Simulation summary

[r²SCAN-L] Cd3Cl4HgTl4 (I-42m), +2.4% biaxial strain in the (001) plane (remark: doubtful): density of states within about 0.4 eV of the Fermi level = 0.093 states/eV per atom
[hybrid DFT (HSE06)] CdCu2SeSnTe3 (Cm), -3% uniaxial strain along [100]: calculated smallest direct gap = 0.539 eV